## fluorite-type CoSi2 (Fm-3m)
LDA results
volume of the unit cell: 147.7 Å³
number of formula units Z: 4

## tetragonal CeSbNSe2 (P4/nmm)
r²SCAN+rVV10 results
volume of the conventional unit cell: 229.0 Å³
number of atoms in the cell: 10

## trigonal SrPtSO6 (P312)
PBEsol results
unit-cell volume: 110.8 Å³
number of atoms in the cell: 9
volume per atom: 12.31 Å³

## tetragonal Cs2Te (P4/nmm)
PBE results
volume of the conventional unit cell: 334.7 Å³
number of formula units Z: 2

## Rb2PaF6 (P42/mnm)
r²SCAN results
cell volume (18 atoms): 430.0 Å³

## tetragonal Re3Mn3In2C2 (P4mm)
SevenNet-l3i5 (machine-learned potential) results
remark: not the ground state
unit-cell volume: 135.7 Å³
number of formula units Z: 1

## LaCoZn3 (P21/m)
r²SCAN results
cell volume V (10 atoms): 185.9 Å³

## trigonal CaMg3Zn2P4 (P-3m1)
r²SCAN results
cell volume V (Z = 1): 190.9 Å³
volume per atom: 19.09 Å³

## MgAl2SiP4 (Pc)
r²SCAN results
volume of the unit cell (16 atoms): 332.2 Å³

## AlB2-type ThAl2
PBEsol results
volume of the unit cell (Z = 1): 68.43 Å³

## tetragonal LaAgIn3 (I4mm)
PET-OMAD-S (machine-learned potential) results
volume of the conventional unit cell: 249.7 Å³
number of atoms in the cell: 10

## rhombohedral KHfS2 (R-3m)
r²SCAN results
unit cell volume (hexagonal axes): 262.5 Å³
number of atoms in the cell: 12

## rhombohedral AgCrSe2 (R3m)
PBE results
cell volume (hexagonal axes): 257.4 Å³
number of atoms in the cell: 12
volume per atom: 21.45 Å³

## tetragonal RuRh3 (I4/mmm)
PET-MAD-S 1.6 (machine-learned potential) results
unit-cell volume (Z = 2): 108.6 Å³

## tetragonal AgZnSbO4 (I-4)
r²SCAN results
conventional cell volume (Z = 2): 233.7 Å³

## trigonal GaInSb2 (P3m1)
RPBE results
cell volume: 136.6 Å³
number of formula units Z: 1

## tetragonal RbLaGe(CN2)4 (I-4)
r²SCAN results
conventional cell volume (Z = 2): 507.9 Å³
volume per atom: 16.93 Å³

## monoclinic HgPt2I6 (C2/m)
r²SCAN+rVV10 results
conventional cell volume: 649.8 Å³
number of formula units Z: 2
volume per atom: 36.10 Å³

## monoclinic NaBaBO3 (C2/m)
PBE results
unit cell volume (24 atoms): 334.3 Å³

## triclinic Na14(Se3)(PO4)4 (P1)
r²SCAN results
volume of the unit cell: 512.8 Å³
number of atoms in the cell: 37

## tetragonal ZrAg5 (P4/mmm)
PET-OMat-S (machine-learned potential) results
cell volume: 111.4 Å³
number of atoms in the cell: 6

## tetragonal NaBrF (I4/mmm)
LDA results
conventional cell volume: 213.2 Å³
number of formula units Z: 4

## orthorhombic Rb2SiAs2 (Ibam)
r²SCAN results
volume of the unit cell: 649.6 Å³
number of formula units Z: 4
volume per atom: 32.48 Å³

## Ba4TeSeI2 (Cmmm)
r²SCAN results
unit cell volume: 654.1 Å³
number of formula units Z: 2

## monoclinic Tl2B2Se7 (C2/c)
r²SCAN results
conventional cell volume: 1175 Å³
number of formula units Z: 4

## NH6AsO4 (I-42d)
r²SCAN+D4 results
conventional cell volume (Z = 4): 439.7 Å³
volume per atom: 9.160 Å³

## rhombohedral TiMnO3 (R3c)
r²SCAN results
cell volume (hexagonal axes, Z = 6): 320.3 Å³
volume per atom: 10.68 Å³

## InGe2Sb (I-42d)
LDA results
conventional cell volume: 447.8 Å³
number of atoms in the cell: 16

## KGaTe2 (I4/mcm)
r²SCAN+rVV10 results
conventional cell volume (Z = 4): 504.0 Å³

## inverse perovskite La3InN
r²SCAN results
unit cell volume (5 atoms): 135.8 Å³

## rhombohedral Ga2O3 (R-3)
PBEsol results
volume of the unit cell (hexagonal axes, Z = 6): 305.2 Å³

## monoclinic K2MoF5 (C2/c)
r²SCAN+U results
unit cell volume (32 atoms): 562.2 Å³